DFT results

## TbPo (Fm-3m, #225)
r²SCAN+rVV10 results
remark: 4f levels left out
energy above the ground-state hull: 66 meV/atom
electronic density of states at the Fermi level N(E_F): 0.63 per eV per atom
band-structure Sommerfeld coefficient γ_band: 2.96 mJ/(mol K²)
ρ: 9.79 g/cm3
formation energy E_f calculated with spin–orbit coupling (SOC): -1.048 eV per atom

## Ca4Ag3Au (P4/mmm)
r2SCAN meta-GGA results
energy above the ground-state hull: 32 meV/atom
energy of cohesion: 2.96 eV per atom
electronic density of states at the Fermi level N(E_F): 0.77 per eV per atom
band-structure Sommerfeld coefficient γ_band: 14.48 mJ/(mol K²)
ρ: 5.74 g/cm3
formation energy E_f calculated with spin–orbit coupling (SOC): -0.416 eV per atom

## Mg2AgAl (Cmcm, #63)
r2SCAN meta-GGA results
energy above the ground-state hull: 16 meV/atom
energy of cohesion: 2.59 eV per atom
electronic density of states at the Fermi level N(E_F): 0.27 per eV per atom
band-structure Sommerfeld coefficient γ_band: 2.60 mJ/(mol K²)
ρ: 4.03 g/cm3

## Ca2LaAg3 (Cmmm, #65)
r2SCAN meta-GGA results
energy above the ground-state hull: 25 meV/atom
energy of cohesion: 3.06 eV per atom
electronic density of states at the Fermi level N(E_F): 0.67 per eV per atom
band-structure Sommerfeld coefficient γ_band: 9.54 mJ/(mol K²)
ρ: 5.80 g/cm3

## BaCa2Ga (P4/mmm, #123)
r2SCAN meta-GGA results
energy above the ground-state hull: 85 meV/atom
energy of cohesion: 2.48 eV per atom
electronic density of states at the Fermi level N(E_F): 0.67 per eV per atom
band-structure Sommerfeld coefficient γ_band: 6.32 mJ/(mol K²)
ρ: 3.19 g/cm3

## Hf2GaSb3 (P-4m2, #115)
r2SCAN meta-GGA results
energy above the ground-state hull: 0.0 meV/atom
energy of cohesion: 4.38 eV per atom
electronic density of states at the Fermi level N(E_F): 0.34 per eV per atom
band-structure Sommerfeld coefficient γ_band: 4.74 mJ/(mol K²)
ρ: 9.91 g/cm3
formation energy E_f calculated with spin–orbit coupling (SOC): -0.513 eV per atom

## Ho5Zr3Ni16As12 (P-62m, #189)
r2SCAN meta-GGA results
energy above the ground-state hull: 0.0 meV/atom
electronic density of states at the Fermi level N(E_F): 0.49 per eV per atom
band-structure Sommerfeld coefficient γ_band: 41.8 mJ/(mol K²)
ρ: 9.02 g/cm3

## Tl3Mn2CrS6 (C2/m, #12)
r2SCAN meta-GGA results
energy above the ground-state hull: 22 meV/atom
energy of cohesion: 3.59 eV per atom
electronic density of states at the Fermi level N(E_F): 0.34 per eV per atom
band-structure Sommerfeld coefficient γ_band: 9.7 mJ/(mol K²)
ρ: 6.39 g/cm3
formation energy E_f calculated with spin–orbit coupling (SOC): -0.727 eV per atom

## TiTaMoAl (P4mm, #99)
r2SCAN meta-GGA results
energy above the ground-state hull: 25 meV/atom
energy of cohesion: 5.77 eV per atom
electronic density of states at the Fermi level N(E_F): 0.46 per eV per atom
band-structure Sommerfeld coefficient γ_band: 4.40 mJ/(mol K²)
ρ: 8.92 g/cm3
formation energy E_f calculated with spin–orbit coupling (SOC): -0.310 eV per atom

## Mg5WIr6 (Immm)
r2SCAN meta-GGA results
energy above the ground-state hull: 0.0 meV/atom
energy of cohesion: 5.36 eV per atom
electronic density of states at the Fermi level N(E_F): 0.31 per eV per atom
band-structure Sommerfeld coefficient γ_band: 8.9 mJ/(mol K²)
ρ: 13.66 g/cm3
formation energy E_f calculated with spin–orbit coupling (SOC): -0.401 eV per atom

## Ca6Ag2Al (Immm)
r2SCAN meta-GGA results
energy above the ground-state hull: 24 meV/atom
energy of cohesion: 2.63 eV per atom
electronic density of states at the Fermi level N(E_F): 0.68 per eV per atom
band-structure Sommerfeld coefficient γ_band: 14.49 mJ/(mol K²)
ρ: 2.87 g/cm3

## Mn2TiGa (Fm-3m, #225)
r2SCAN meta-GGA results
energy above the ground-state hull: 15 meV/atom
energy of cohesion: 3.77 eV per atom
electronic density of states at the Fermi level N(E_F): 0.69 per eV per atom
band-structure Sommerfeld coefficient γ_band: 6.52 mJ/(mol K²)
ρ: 6.63 g/cm3

## SrAu4Ge2 (C2/m)
r2SCAN meta-GGA results
energy above the ground-state hull: 36 meV/atom
energy of cohesion: 3.69 eV per atom
electronic density of states at the Fermi level N(E_F): 0.20 per eV per atom
band-structure Sommerfeld coefficient γ_band: 3.36 mJ/(mol K²)
ρ: 11.25 g/cm3
formation energy E_f calculated with spin–orbit coupling (SOC): -0.362 eV per atom

## KAmNb6Cl18 (R3)
r²SCAN+rVV10 results
energy above the ground-state hull: 6 meV/atom
energy of cohesion: 4.41 eV per atom
electronic density of states at the Fermi level N(E_F): 0.45 per eV per atom
band-structure Sommerfeld coefficient γ_band: 27.8 mJ/(mol K²)
ρ: 3.87 g/cm3
formation energy E_f calculated with spin–orbit coupling (SOC): -1.805 eV per atom

## cobalt digermanide (CoGe2) (C2/m, #12)
r2SCAN meta-GGA results
energy above the ground-state hull: 115 meV/atom
energy of cohesion: 4.12 eV per atom
electronic density of states at the Fermi level N(E_F): 0.50 per eV per atom
band-structure Sommerfeld coefficient γ_band: 3.51 mJ/(mol K²)
ρ: 7.92 g/cm3
experiment: CoGe2 (face-centered orthorhombic): density = 7.5 g/cm³

## Hf2In3 (P4/m)
r2SCAN meta-GGA results
energy above the ground-state hull: 3 meV/atom
energy of cohesion: 4.24 eV per atom
electronic density of states at the Fermi level N(E_F): 0.47 per eV per atom
band-structure Sommerfeld coefficient γ_band: 5.60 mJ/(mol K²)
ρ: 10.77 g/cm3
formation energy E_f calculated with spin–orbit coupling (SOC): -0.254 eV per atom

## Ca3Ru2Ga9 (Immm)
r2SCAN meta-GGA results
energy above the ground-state hull: 72 meV/atom
energy of cohesion: 3.64 eV per atom
electronic density of states at the Fermi level N(E_F): 0.52 per eV per atom
band-structure Sommerfeld coefficient γ_band: 16.9 mJ/(mol K²)
ρ: 6.23 g/cm3

## Sr3Mg2Sn4 (C2/m)
r2SCAN meta-GGA results
energy above the ground-state hull: 18 meV/atom
energy of cohesion: 3.06 eV per atom
electronic density of states at the Fermi level N(E_F): 0.21 per eV per atom
band-structure Sommerfeld coefficient γ_band: 4.50 mJ/(mol K²)
ρ: 4.72 g/cm3
formation energy E_f calculated with spin–orbit coupling (SOC): -0.630 eV per atom

## LaYPd2In4 (Amm2)
r2SCAN meta-GGA results
energy above the ground-state hull: 15 meV/atom
energy of cohesion: 3.99 eV per atom
electronic density of states at the Fermi level N(E_F): 0.58 per eV per atom
band-structure Sommerfeld coefficient γ_band: 10.96 mJ/(mol K²)
ρ: 8.14 g/cm3

## Cu2NiInS4 (I-42m, #121)
r2SCAN meta-GGA results
energy above the ground-state hull: 23 meV/atom
energy of cohesion: 3.83 eV per atom
electronic density of states at the Fermi level N(E_F): 0.24 per eV per atom
band-structure Sommerfeld coefficient γ_band: 4.56 mJ/(mol K²)
ρ: 4.68 g/cm3

## Mg3PdGa3Si2 (P-62m, #189)
r2SCAN meta-GGA results
energy above the ground-state hull: 32 meV/atom
energy of cohesion: 3.27 eV per atom
electronic density of states at the Fermi level N(E_F): 0.17 per eV per atom
band-structure Sommerfeld coefficient γ_band: 3.60 mJ/(mol K²)
ρ: 4.81 g/cm3

## SrRh3Al2 (P6/mmm, #191)
r2SCAN meta-GGA results
energy above the ground-state hull: 84 meV/atom
energy of cohesion: 4.99 eV per atom
electronic density of states at the Fermi level N(E_F): 0.43 per eV per atom
band-structure Sommerfeld coefficient γ_band: 6.06 mJ/(mol K²)
ρ: 7.08 g/cm3

## Ba2Cu2Sn (C2/c, #15)
r2SCAN meta-GGA results
energy above the ground-state hull: 169 meV/atom
energy of cohesion: 3.32 eV per atom
electronic density of states at the Fermi level N(E_F): 0.09 per eV per atom
band-structure Sommerfeld coefficient γ_band: 1.10 mJ/(mol K²)
ρ: 6.20 g/cm3
formation energy E_f calculated with spin–orbit coupling (SOC): -0.293 eV per atom

## SrLa2Ag3 (P4/mmm)
r2SCAN meta-GGA results
energy above the ground-state hull: 19 meV/atom
energy of cohesion: 3.30 eV per atom
electronic density of states at the Fermi level N(E_F): 0.79 per eV per atom
band-structure Sommerfeld coefficient γ_band: 11.10 mJ/(mol K²)
ρ: 6.70 g/cm3

## CaLa3In4 (P4/mmm, #123)
r2SCAN meta-GGA results
energy above the ground-state hull: 21 meV/atom
energy of cohesion: 3.55 eV per atom
electronic density of states at the Fermi level N(E_F): 0.66 per eV per atom
band-structure Sommerfeld coefficient γ_band: 12.48 mJ/(mol K²)
ρ: 6.29 g/cm3

## Y2Zr3Ir2 (C2/m, #12)
r2SCAN meta-GGA results
energy above the ground-state hull: 85 meV/atom
energy of cohesion: 6.28 eV per atom
electronic density of states at the Fermi level N(E_F): 0.97 per eV per atom
band-structure Sommerfeld coefficient γ_band: 16.03 mJ/(mol K²)
ρ: 8.60 g/cm3
formation energy E_f calculated with spin–orbit coupling (SOC): -0.624 eV per atom

## Mn3CoSi (P213, #198)
r2SCAN meta-GGA results
energy above the ground-state hull: 42 meV/atom
energy of cohesion: 4.10 eV per atom
electronic density of states at the Fermi level N(E_F): 0.50 per eV per atom
band-structure Sommerfeld coefficient γ_band: 5.90 mJ/(mol K²)
ρ: 6.76 g/cm3

## Li2NiP2 (P4/mbm, #127)
r2SCAN meta-GGA results
energy above the ground-state hull: 10 meV/atom
energy of cohesion: 3.60 eV per atom
electronic density of states at the Fermi level N(E_F): 0.29 per eV per atom
band-structure Sommerfeld coefficient γ_band: 3.45 mJ/(mol K²)
ρ: 3.33 g/cm3

## CoNiPd3 (P21/m, #11)
r2SCAN meta-GGA results
energy above the ground-state hull: 34 meV/atom
energy of cohesion: 4.33 eV per atom
electronic density of states at the Fermi level N(E_F): 0.91 per eV per atom
band-structure Sommerfeld coefficient γ_band: 10.75 mJ/(mol K²)
ρ: 10.8 g/cm3

## LaZrTe3 (C2/m, #12)
r²SCAN+rVV10 results
energy above the ground-state hull: 64 meV/atom
energy of cohesion: 4.96 eV per atom
electronic density of states at the Fermi level N(E_F): 0.26 per eV per atom
band-structure Sommerfeld coefficient γ_band: 3.05 mJ/(mol K²)
ρ: 6.54 g/cm3
formation energy E_f calculated with spin–orbit coupling (SOC): -1.411 eV per atom

## Y3MgAg2 (P4/mmm)
r2SCAN meta-GGA results
energy above the ground-state hull: 9 meV/atom
energy of cohesion: 3.55 eV per atom
electronic density of states at the Fermi level N(E_F): 0.77 per eV per atom
band-structure Sommerfeld coefficient γ_band: 10.92 mJ/(mol K²)
ρ: 5.58 g/cm3

## YSc2In3 (P4/mmm, #123)
r2SCAN meta-GGA results
energy above the ground-state hull: 41 meV/atom
energy of cohesion: 3.77 eV per atom
electronic density of states at the Fermi level N(E_F): 0.41 per eV per atom
band-structure Sommerfeld coefficient γ_band: 5.76 mJ/(mol K²)
ρ: 6.12 g/cm3